Simulation summary

Calculations on TaVP [Pnma] with r2SCAN yield a C_abs/V of a small sphere in water (400–700 nm) of 12 μm²/μm³ and a C_abs/V of a small sphere in water (700–1350 nm) of 4.9 μm²/μm³.

Calculations on CuAg8In2 [C2/m] with r2SCAN yield a C_abs/V of a small sphere in water (400–700 nm) of 20 μm²/μm³ and a C_abs/V of a small sphere in water (700–1350 nm) of 1.6 μm²/μm³.

Calculations on TbCuAl [P6̄2m] with r2SCAN yield a C_abs/V of a small sphere in water (400–700 nm) of 16 μm²/μm³ and a C_abs/V of a small sphere in water (700–1350 nm) of 5.4 μm²/μm³.

Calculations on TiCo₄Al [F4̄3m] with r2SCAN yield a C_abs/V of a small sphere in water (400–700 nm) of 12 μm²/μm³ and a C_abs/V of a small sphere in water (700–1350 nm) of 3.9 μm²/μm³.